Formula	Symmetry	Theory	Result
In2AlPAs2	No. 8	LDA	unit cell volume (Z = 2) 297.2 Å³
NaGd3F10	No. 160	PBE	unit cell volume (hexagonal axes, 42 atoms) 569.1 Å³
Be3Al2Si5C8	No. 160	LDA	unit cell volume (hexagonal axes) 509.2 Å³; number of formula units Z 3
Sc6O	No. 162	LDA	unit cell volume 135.4 Å³; number of atoms in the cell 7
Cd3S2Se	No. 146	PBEsol	unit cell volume (hexagonal axes) 932.8 Å³; number of formula units Z 6
BaCaMg4Bi4	No. 10	PET-OMat-S (machine-learned potential)	unit cell volume (10 atoms) 330.7 Å³; volume per atom 33.07 Å³
Ba6Er2Ga4O15	P2/c	r²SCAN	unit cell volume 868.9 Å³; number of atoms in the cell 54; volume per atom 16.09 Å³
Sc3Pt2In	No. 123	PBEsol	unit cell volume (6 atoms) 113.2 Å³